{"formula": "GaZn2Ag4", "sg": "Cmmm", "xc": "r2SCAN", "magnitude of e²qQ/h at the Ga site [MHz]": 13.1, "maximum gallium nuclear quadrupole resonance (NQR) frequency [MHz]": 6.73}